First-principles data

formula	symmetry	method	result
PtAs2	Pa-3	PBEsol	unit cell volume 214.2 Å³; number of atoms in the cell 12; volume per atom 17.85 Å³
W2CrO9	#65	PBE	unit cell volume (Z = 2) 351.0 Å³
BaCa2SeO6	#148	PET-OMat-S (machine-learned potential)	unit cell volume (hexagonal axes) 445.2 Å³; number of atoms in the cell 30
spinel In2CdSe4	#227	PET-OMat-S (machine-learned potential)	unit cell volume (Z = 8) 1554 Å³